crystal  symmetry  case  functional  mean lattice thermal conductivity at 300 K by the Boltzmann equation in r2SCAN, with one element's mass changed [W/(m K)]  lattice thermal conductivity in its best direction at 300 K by the Boltzmann equation in r2SCAN, with one element's mass changed [W/(m K)]  lattice thermal conductivity in its worst direction at 300 K by the Boltzmann equation in r2SCAN, with one element's mass changed [W/(m K)]  ratio of the best direction's lattice thermal conductivity to the worst's at 300 K by the Boltzmann equation in r2SCAN, with one element's mass changed  mean lattice thermal conductivity with one isotope of each element at 300 K by the Boltzmann equation in r2SCAN, with one element's mass changed [W/(m K)]  mean width of the phonons, as a share of their frequency, at 300 K by the Boltzmann equation in r2SCAN, with one element's mass changed [%]
ordered Mg0.25Cd0.75Se  P-43m  temperature: 300, mass of: Mg, mass: 58.0  Boltzmann equation in r2SCAN+rVV10, with Mg's mass set to 58  4.93  4.93  4.93  1.00  5.00  2.30
CaNb2O4  Pbcm  temperature: 300, mass of: Ca, mass: 137.0  Boltzmann equation in r2SCAN, with Ca's mass set to 137  22.31  30.16  7.99  3.78  22.92  0.53
Rh2O3  Pbcn  temperature: 300, grain: 20, mass of: Rh, mass: 40.0  Boltzmann equation in r2SCAN, with Rh's mass set to 40  56.56  60.07  50.59  1.19  56.80  0.30